DFT results

| Compound | Symmetry | Case | Theory | Result |
|---|---|---|---|---|
| RbCu2VS4 | Ama2 | nitrogen substitutional on sulfur (N(S)), Wyckoff position 4b at (0.25, 0.3, 0.51), most favourable chemical potential limit for the defect | r2SCAN with HSE06 band edges | formation energy with Fermi level in mid gap 1.94 eV |
| MgIn2Br3Cl | Immm | - | r2SCAN+rVV10 | electron mass (along a) 0.28 m_e; electron mass (along b) 0.39 m_e; electron mass (along c) 38 m_e |